First-principles data

DFT-PBEsol predicts that Y2SbTe (space group P4/mmm, no. 123) (using the In2SbTe cell parameters) has an in-plane ρλ product of 19.30 10⁻¹⁶ Ω m² and a (ρλ)_c of 19.17 10⁻¹⁶ Ω m².

r2SCAN+rVV10 predicts that C7H6CuIN4 (space group C2, no. 5) has an incompressibility of 17 GPa.

r2SCAN+rVV10 predicts that C6H10BF4N3O2 (space group P2_1, no. 4) has a mean net atomic charge of C from Bader analysis of 0.68 e, a mean net atomic charge of H from Bader analysis of 0.33 e, a mean net atomic charge of B from Bader analysis of 2.52 e, a mean net atomic charge of O from Bader analysis of -1.28 e, a mean net atomic charge of N from Bader analysis of -1.28 e and a mean net atomic charge of F from Bader analysis of -0.86 e.

DFT-r2SCAN predicts that RuCo (space group Pmma, no. 51) has a ΔE_f of 0.2 eV/atom.

r2SCAN+rVV10 gives Pt2B(0001) [P6_3/mmc] on top of Rb2Se3(110) [Cmc2_1] a shortest interatomic distance across the interface of 2.50 Å and an interface dipole of 1.72 eV.

DFT-HSE06 gives Ir3Ba2SbO12 (space group C2, no. 5) a highest Ir on-site moment magnitude within atom-centered spheres of 0.83 μ_B and a highest O on-site moment magnitude within atom-centered spheres of 0.15 μ_B.

HSE06+D3 gives a sheet of CdBr2 (space group R-3m) (1 layer) (remark: doubtful) a m_h* (harmonic average over directions) of 0.980 m0.

DFT-r2SCAN gives SnSO4 (space group P2_1/c, no. 14) an elastic modulus c11 of 77.0 GPa, an elastic modulus c12 of 11.1 GPa, an elastic modulus c13 of 24.9 GPa, an elastic modulus c22 of 22.7 GPa, an elastic modulus c23 of -5.5 GPa and an elastic modulus c33 of 40.6 GPa.

DFT-r2SCAN predicts that a P_C-F_i pair in 4H-SiC (remark: P_C–F_i(+2) is lower with its parts further apart) has a binding energy E_b for P_C[+] + F_i[+] -> (P_C–F_i)[2+] (positive if bound) of -0.07 eV.

DFT-r2SCAN predicts that CuBaO2 (space group Cmcm, no. 63) has a gravimetric heat capacity at constant volume (298 K) of 0.369 J/g·K.

HSE06 + spin-orbit coupling gives hole transport in InCu2YO4 (space group P-3m1, no. 164) a peak relaxation-time-normalized power factor at 300 K of 30 ×10¹⁰ W/(m K² s), a peak relaxation-time-normalized power factor at 600 K of 66 ×10¹⁰ W/(m K² s) and a peak relaxation-time-normalized power factor at 900 K of 94 ×10¹⁰ W/(m K² s).

DFT-r2SCAN gives Al3PdCo2 (space group P4/mmm, no. 123) a d ln μ/d ln V of the magnetic moment μ of 2.10 and an inverse volume compressibility of 172 GPa.

DFT-HSE06 gives the neutral point defect Va_Ag (6-fold site) in Ag5Sr (space group F-43m, no. 216) (periodic cell with 24 atoms) a DOS within ~0.4 eV of E_F of 0.300 states/eV per atom.

DFT-r2SCAN predicts that ZrNb (space group Pmmn) has a g(E_F) of 1.30 per eV per atom.

r2SCAN+rVV10 gives PuNaKBr6 (space group P-31c, no. 163) a Pu magnetic moment of 4.01 μ_B and a Br magnetic moment of -0.03 μ_B.

DFT-r2SCAN gives Pt4Pd3Cr (space group I4/mmm, no. 139) an electronic density of states N(E_F) with SO coupling of 1.28 per eV per atom.

DFT-r2SCAN gives Sr2PdSn2O8 (space group C2/m) an elastic modulus c44 of 62.6 GPa, an elastic modulus c55 of 50.3 GPa, an elastic modulus c66 of 25.1 GPa, an elastic modulus c15 of 0.1 GPa, an elastic modulus c25 of -9.1 GPa and an elastic modulus c35 of -18.8 GPa.

r2SCAN+rVV10 shifted to the HSE06 gap predicts that CrPSe2S2 (space group C2/m, no. 12) has a static refractive index n(0) of 2.81, an electronic contribution to the dielectric constant of 7.88, an optical constant n at 589 nm of 3.34, a long-wavelength birefringence of 0.409, a birefringence at a wavelength of 589 nm of 0.776 and a direct-transition absorption onset at α = 1 × 10⁴ cm⁻¹ of 1.97 eV.

HISS predicts that Al3CuRhPt (space group Pmm2, no. 25) has a calculated bandgap of 0.0 eV.

DFT-r2SCAN gives Ta2Mg2O7 (space group P-1, no. 2) a mean net atomic charge of Mg from Bader analysis of 1.76 e, a mean net atomic charge of Ta from Bader analysis of 3.03 e and a mean net atomic charge of O from Bader analysis of -1.37 e.

r2SCAN+U predicts that La5NiFe4O15 (space group C2/m) has a Ni magnetic moment of 1.47 μ_B.

DFT-HSE06 gives GaSiSe3 (space group P-31m, no. 162) a calculated band gap energy E_g of the free-standing monolayer of 2.19 eV.

As measured, V2Ir (phase not stated) has a band gap of 0 eV (a metal, no gap). DFT-r2SCAN gives V2Ir (space group Fd-3m) a calculated bandgap of 0.0 eV.

DFT-r2SCAN predicts that Sc2GeS (space group P3m1, no. 156) has a ΔE_f of -1.4 eV/atom.